We ran r2SCAN on Na2Cd2IrO6 in C2/m and found that its convex hull distance ΔE_hull is 47 meV/atom, its atomization energy per atom is 3.81 eV per atom, its D_calc is 6.26 g/cm3 and its formation energy E_f calculated with spin–orbit coupling (SOC) is -1.233 eV per atom. We ran r2SCAN on IrMgBiO6 in P-31c, #163 and found that its convex hull distance ΔE_hull is 67 meV/atom, its atomization energy per atom is 4.44 eV per atom, its D_calc is 8.03 g/cm3 and its formation energy E_f calculated with spin–orbit coupling (SOC) is -1.264 eV per atom. When SmPrCs2S4 in P2/m, #10 is calculated with r2SCAN+rVV10 (remark: 4f levels left out), the convex hull distance ΔE_hull is 5 meV/atom and the D_calc is 4.64 g/cm3. When Fe3Rb5O6 in I-42d, #122 is calculated with r2SCAN+U, the convex hull distance ΔE_hull is 3 meV/atom and the D_calc is 4.13 g/cm3. We ran r2SCAN+rVV10 on C8H24O4P2S in P42/nmc, #137 and found that its convex hull distance ΔE_hull is 119 meV/atom, its atomization energy per atom is 3.98 eV per atom and its D_calc is 1.45 g/cm3. We ran r2SCAN+rVV10 on In2HgK2I6 in P-1, #2 and found that its convex hull distance ΔE_hull is 48 meV/atom, its atomization energy per atom is 2.42 eV per atom, its D_calc is 4.26 g/cm3 and its formation energy E_f calculated with spin–orbit coupling (SOC) is -0.898 eV per atom. We ran r2SCAN+U on SrCoAs2O7 in P21/c and found that its convex hull distance ΔE_hull is 0.0 meV/atom and its D_calc is 4.46 g/cm3. When PtCoTeO6 in P42nm, #102 is calculated with r2SCAN+U, the convex hull distance ΔE_hull is 0.0 meV/atom, the D_calc is 8.05 g/cm3 and the formation energy E_f calculated with spin–orbit coupling (SOC) is -1.092 eV per atom. When Cs4HfS4 in I-42m is calculated with r2SCAN+rVV10, the convex hull distance ΔE_hull is 48 meV/atom, the atomization energy per atom is 4.07 eV per atom, the D_calc is 4.09 g/cm3 and the formation energy E_f calculated with spin–orbit coupling (SOC) is -1.610 eV per atom. When MgSr2Sb2 in Cmc21, #36 is calculated with r2SCAN+rVV10, the convex hull distance ΔE_hull is 0.0 meV/atom, the atomization energy per atom is 3.38 eV per atom, the D_calc is 4.36 g/cm3 and the formation energy E_f calculated with spin–orbit coupling (SOC) is -1.123 eV per atom. We ran r2SCAN+U on Ba2La2CoW2O12 in R-3m and found that its convex hull distance ΔE_hull is 25 meV/atom and its D_calc is 7.63 g/cm3. We ran r2SCAN on In2Mo2O7(SeO3)2·H2O in C2/c, #15 and found that its convex hull distance ΔE_hull is 0.0 meV/atom, its atomization energy per atom is 4.54 eV per atom and its D_calc is 4.59 g/cm3. We ran r2SCAN on ErBO3 in C2/c (remark: 4f levels left out) and found that its convex hull distance ΔE_hull is 0.0 meV/atom and its D_calc is 7.10 g/cm3. When C16H14N4O6 in P21/c is calculated with r2SCAN+rVV10, the convex hull distance ΔE_hull is 229 meV/atom, the atomization energy per atom is 5.12 eV per atom and the D_calc is 1.64 g/cm3. When KBi3O4Cl2 in Cmcm is calculated with r2SCAN, the convex hull distance ΔE_hull is 0.0 meV/atom, the atomization energy per atom is 3.71 eV per atom, the D_calc is 6.74 g/cm3 and the formation energy E_f calculated with spin–orbit coupling (SOC) is -1.411 eV per atom. We ran r2SCAN+rVV10 on MgRb3I5 in I4/mcm, #140 and found that its convex hull distance ΔE_hull is 5 meV/atom, its atomization energy per atom is 2.84 eV per atom, its D_calc is 3.97 g/cm3 and its formation energy E_f calculated with spin–orbit coupling (SOC) is -1.535 eV per atom.